Computed values

crystal, symmetry, system, functional, remark, result, measured
Hf6Sn2O, "Fm-3m, cubic", -, r2SCAN, -, magnetization M 0.00 μB/atom, -
TiCoNiZn, F-43m, -, r2SCAN, -, elastic constant C11 239 GPa; elastic constant C12 136 GPa; elastic constant C44 118 GPa, -
Li2Pt(IO3)6, P3, interstitial Li, r2SCAN with HSE06 band edges, further charges may be stable, emission FWHM at room temperature for hole capture in charge state 0 0.64 eV, -
Ca6STeSe4, "C2/m, monoclinic", -, PET-MAD-S 1.6 (machine-learned potential), without LO-TO splitting, ω_max(Γ) 256 1/cm, -
W2Zr3C5, R-3m, -, PBEsol, -, atomic volume 11.6 A^3/atom, -
CaGe2O5, P-1, -, r2SCAN, -, ΔE_hull 0.0 meV/atom; cohesion energy 5.29 eV per atom; theoretical density 4.85 g/cm^3, CaGe2O5 (phase not stated): density = 4.86 g/cm³
KAg2Br3, Pmmn, -, r2SCAN+rVV10 shifted to the HSE06 gap, -, refractive index at 589 nm for light polarized along a 2.00; refractive index along the b axis at 589 nm 1.99; real part of the refractive index for E ∥ c at 589 nm 1.98, -
CuCrW2O8, "C2/c, monoclinic", -, HSE06, -, calculated energy band gap 1.64 eV, -
Cs2AgPbF6, Fm-3m, -, r2SCAN, -, average phonon frequency ⟨ω⟩ 136 1/cm; θ_D (from mean phonon frequency) 262 K; widest phononic band gap 0 1/cm; zero-point energy (ZPE) 25.4 meV/atom; specific heat at constant volume at 298 K 0.342 kJ/(kg K), -
Tl2PbPuCl8, P2/m, -, r2SCAN+rVV10, -, calculated energy band gap 0.43 eV, -
PtS2, "R-3m, rhombohedral", calculated at 600 K, r2SCAN+rVV10, -, median speed of the phonons responsible for heat conduction along the easiest heat-flow direction 2.7 km s⁻¹; median lifetime of the phonons responsible for heat conduction along the easiest heat-flow direction 24 ps, -
Sr4AgAu, "P4/mmm, tetragonal", -, r2SCAN, -, bare conduction-electron plasma energy E_p 2.96 eV; smallest principal value of unscreened ħω_p 2.84 eV; lowest-energy plasmon 3.26 eV; extent of the optically clear region above the plasmon energy 0.00 eV; −Re(ε)/Im(ε) at a wavelength of 633 nm 1.1; solar absorptance of an opaque sample 37 %, -